Simulation summary

## Na2LiPO4 (I-42m)
MACE-MPA-0 (machine-learned potential) results
lowest zone-center optical phonon frequency (negative if imaginary): 126.9 cm^-1

## AlTaO4 (aluminum tantalate) (P2/c)
r2SCAN+rVV10 results
theoretical bandgap: 4.24 eV

## Aurivillius-phase strontium bismuth tantalate (Cmc21), vacancy on the Sr sublattice (V_Sr), in the growth limit that most favours this defect
r2SCAN with HSE06 band edges results
remark: further charges may be stable
formation energy in the -1 charge state with the Fermi level at the valence band maximum: 3.96 eV
formation energy in the -2 charge state with the Fermi level at the valence band maximum: 4.88 eV

## AuGaSe2 (R-3m)
r2SCAN meta-GGA results
remark: doubtful: the gap is so narrow that the bands may be inverted
direction-averaged hole mass m_h (harmonic mean): 0.464 mₑ

## InGeF7 (P21)
r2SCAN meta-GGA results
bulk modulus: 53 GPa

## NaAgCoBr4 (I-4)
r2SCAN+U+rVV10 results
magnetic polarization J: 0.17 T

## alpha-magnesium orthosilicate, Pr-on-Mg substitution (Pr_Mg), 4c site at fractional coordinates (0.22, 0.25, 0.49), growth optimized for forming this defect
r2SCAN with HSE06 band edges results
remark: further charges may be stable
formation energy with the Fermi level at midgap: 0.66 eV

## Y2TaPt4Ga3 (P-4m2)
r2SCAN meta-GGA results
N_4d(E_F) of Y in states/(eV·Y atom): 0.92
N_5d(E_F) of Ta in states/(eV·Ta atom): 1.77
N_5d(E_F) of Pt in states/(eV·Pt atom): 0.27
N_4s(E_F) of Ga in states/(eV·Ga atom): 0.046
N_4p(E_F) of Ga in states/(eV·Ga atom): 0.42

## chalcopyrite copper indium diselenide, interstitial Cu (Cu_i)
HSE06 hybrid DFT results
(+/0) level relative to the valence band maximum: 0.86 eV
donor ionization energy (+/0): 0.00 eV

## Na2CeCuCl8 (P-1)
r2SCAN+U+rVV10 results
principal EFG component V_zz at the Na site: 0.49 ×10²¹ V/m²
Na quadrupolar asymmetry parameter η_Q: 0.79
absolute value of eQV_zz/h at the sodium nucleus: 1.24 MHz
highest zero-field quadrupole resonance frequency of the Na nuclei: 0.681 MHz
principal EFG component V_zz at the Cu site: -13.9 ×10²¹ V/m²
Cu quadrupolar asymmetry parameter η_Q: 0.07

## AgCuGeSe3 (Cc), at 300 kelvin
r2SCAN meta-GGA results
phonon frequency below which 50% of the heat is carried: 23 cm^-1
phonon frequency below which 90% of the heat is carried: 77 cm^-1

## BiSc3S6 (P21/m), at 600 K
r2SCAN meta-GGA results
lattice contribution to the thermal conductivity parallel to a: 0.69 W/(m K)
b-direction phonon thermal conductivity k_ph: 1.4 W/(m K)
lattice part of the thermal conductivity along c: 0.95 W/(m K)